Simulation summary

Compound & Space group & Theory & Remark & Result \\
\hline
rutile-type SiO2 & - & GGA-PBEsol & - & unit cell volume (Z = 2) 47.73 Å³ \\
MgCd3ZnTe5 & R3m & PET-OMat-S+D3(BJ) (machine-learned potential) & - & unit cell volume (hexagonal axes) 990.6 Å³; number of atoms in the cell 30; volume per atom 33.02 Å³ \\
Co8Fe4SnSi3 & Pm-3m & r²SCAN & - & cell volume V (16 atoms) 184.8 Å³ \\
RbK4AgO2Te & P4/mmm, No. 123 & HSE & - & volume of the conventional unit cell (9 atoms) 280.7 Å³; volume per atom 31.19 Å³ \\
Ho4In2O9 & C2/m, No. 12 & r²SCAN & - & cell volume (Z = 2) 392.1 Å³ \\
ScB & Cmcm, No. 63 & r2SCAN+rVV10 & - & cell volume 106.7 Å³; number of atoms in the cell 8; volume per atom 13.34 Å³ \\
Sc2V2As3PO16 & Cm, No. 8 & GGA-PBEsol & - & cell volume V (48 atoms) 569.4 Å³ \\
zinc-blende InP & - & GGA-PBEsol & - & unit cell volume (8 atoms) 203.1 Å³ \\
KNCO & R3m & HSE & - & cell volume (hexagonal axes, 12 atoms) 244.9 Å³ \\
I2O5 & Pc, No. 7 & r²SCAN & - & volume of the conventional unit cell (14 atoms) 228.3 Å³; volume per atom 16.31 Å³ \\
Cr3N2 & R-3m, No. 166 & MACE-MPA-0 (machine-learned potential) & - & conventional cell volume (hexagonal axes) 133.0 Å³; number of atoms in the cell 15 \\
PdNi3Ge4 & Pm & PET-OMat-S (machine-learned potential) & - & unit cell volume 115.3 Å³; number of formula units Z 1 \\
ordered WS1.5Se0.5 & P3m1, No. 156 & GFN1-xTB (tight binding) & - & conventional cell volume (6 atoms) 99.58 Å³; volume per atom 16.60 Å³ \\
CsLiZnS2 & I-4m2, No. 119 & PET-OMAD-S (machine-learned potential) & - & cell volume (Z = 2) 221.4 Å³ \\
Sr2HfTiO6 & I4/m, No. 87 & DFT-LDA & - & unit cell volume 245.1 Å³; number of formula units Z 2 \\
Zn3Cd & R-3m & GAM & doubtful: it relaxed to a cell whose proportions differ from the given one's by over 8% & conventional cell volume (hexagonal axes, 12 atoms) 215.9 Å³ \\
MgRh2In & Fm-3m, No. 225 & DFT-LDA & - & unit cell volume 240.2 Å³; number of formula units Z 4; volume per atom 15.01 Å³ \\
Bi4SeSTe4 & Pm & rev-vdW-DF2 & - & unit cell volume 324.0 Å³; number of formula units Z 1 \\
Tl2V3Br8 & C2/m, No. 12 & r2SCAN+U+rVV10 & - & unit-cell volume 795.6 Å³; number of atoms in the cell 26 \\
BeGeN2 & Pna21, No. 33 & r²SCAN & - & unit cell volume (Z = 4) 147.0 Å³; volume per atom 9.190 Å³ \\
NiIr2Cu5 & Pmmm, No. 47 & GGA-PBEsol & - & volume of the conventional unit cell (8 atoms) 96.77 Å³ \\
Ag3Cu3Sn2 & Pm, No. 6 & PET-OMAD-S (machine-learned potential) & - & volume of the conventional unit cell (Z = 1) 128.6 Å³ \\
C2N2Se3 & Pnma, No. 62 & r2SCAN+D4 & - & cell volume V (28 atoms) 595.0 Å³ \\
inverse spinel MgFe2O4 & P4122, No. 91 & r2SCAN+U & - & unit cell volume 294.3 Å³; number of formula units Z 4 \\